Compound, Space group, Case, Theory, Remark, Result
TeAsI, "P3m1, No. 156", -, GW (G0W0@r²SCAN), -, "calculated direct gap E_g,dir 1.621 eV"
Co₅Fe₆Mn, "Cmmm, No. 65", -, DFT-r2SCAN, -, average Bader volume per Mn atom 11.3 Å³; average Bader volume per Fe atom 11.2 Å³; average Bader volume per Co atom 12.0 Å³
C6H5NO2S3, P21/c, -, r²SCAN+rVV10, -, "a-axis hole mass m_h,a 7.7 m₀; hole effective mass along b 14 m₀"
HgCsPo, "Immm, No. 71", -, r²SCAN+rVV10, -, orbital-resolved DOS at E_F for Hg 5d (eV⁻¹ per Hg atom) 0.001; orbital-resolved DOS at E_F for Po 6p (eV⁻¹ per Po atom) 0.035
Ca5SnSe6, C2/m, at 600 K, r²SCAN+rVV10, -, median phonon MFP for thermal transport 22 nm; median heat-carrier speed 2.3 km/s; median τ of heat-carrying phonons 8.1 ps
AgCaSr, "I4mm, No. 107", -, DFT (LDA), -, mean atomic volume 30.2 A^3/atom
orthorhombic nickel monosilicide (011)/orthorhombic antimony selenide (101) junction, -, -, r²SCAN+rVV10, this method failed a lab check: work of separation, work of separation W_sep 1.10 J m-2
CrAgP₂O₇, "P2₁/c, No. 14", -, r²SCAN+U, -, average Bader volume per Ag atom 18.9 Å³; average Bader volume per Cr atom 7.7 Å³; average Bader volume per P atom 2.8 Å³; average Bader volume per O atom 13.8 Å³
La2TiVO6, P21/c, -, r²SCAN+U, -, mean V spin magnetic moment including the spin polarization it induces 3 μ_B
ST12 Ge, -, "point defect Au_{Ge} (site 1 of 2), 1 out of 48", vdW-DF2, doubtful: it includes the strain energy of another functional's geometry, substitution energy E_sub 0.77 eV
Fe₄Hf₂ScSi₄, "C2/m, No. 12", -, DFT-r2SCAN, -, C11 285 GPa; C12 94.9 GPa; C13 77.6 GPa; C22 255 GPa; C23 87.7 GPa; C33 256 GPa
CsHgBr3, Pm-3m, -, r²SCAN+rVV10, -, N(E_F) 0.14 per eV per atom
Pd₂SrS₃, "P4₁2₁2, No. 92", -, DFT-r2SCAN, -, effective mass of conduction electrons within the a–b plane 1.2 m₀; c-axis electron effective mass 0.55 m₀
Cd₂TeSe, "P3m1, No. 156", electrons as charge carriers, HSE06 with spin–orbit coupling, -, absolute Seebeck coefficient S(T = 300 K) at doping level N = 1e+18 cm⁻³ -216 μV K⁻¹; absolute Seebeck coefficient S(T = 300 K) at doping level N = 1e+19 cm⁻³ -74 μV K⁻¹
BeCdGe2P4, I-4, -, DFT-r2SCAN, -, mean energy of the longitudinal polar phonons 46 meV
RuSbO₄, "P2₁/c, No. 14", -, DFT-r2SCAN, -, average Ru vibrational frequency ω_av 256 1/cm; average Sb vibrational frequency ω_av 233 1/cm; average O vibrational frequency ω_av 476 1/cm
Pr2AuP3, Pnma, -, DFT-r2SCAN, 4f levels left out, calculated band-gap energy 0.00 eV
Al₇Cr (211) surface, "Fm3̄m, No. 225", -, DFT-r2SCAN, -, surface energy per unit area 1.23 J m-2
NiW₃Zr₂, "C2, No. 5", 8 GPa, DFT-HSE06, -, "near-Fermi-level density of states (DOS, window half-width ≈ 0.2 eV) 0.589 states/eV per atom"
Al₈Rh₂Ti, "Immm, No. 71", -, DFT-r2SCAN, -, mean atomic volume 15.3 A^3/atom
K2LiAs, R3m, -, DFT-HSE06, -, "calculated direct gap E_g,dir 0.802 eV"
black P, -, point defect O_{P}, DFT-HSE06, -, transition level ε(0/−1) measured from the VBM 0.08 eV
BiAcTl₂S₄, "P2/m, No. 10", -, r²SCAN+rVV10, -, average Bader volume per Tl atom 31.1 Å³; average Bader volume per Bi atom 22.9 Å³; average Bader volume per Ac atom 24.4 Å³; average Bader volume per S atom 30.3 Å³
Lu2RhCuGe4, Amm2, -2% uniaxial strain along [010], DFT-PBEsol, -, mean atomic volume 17.6 A^3/atom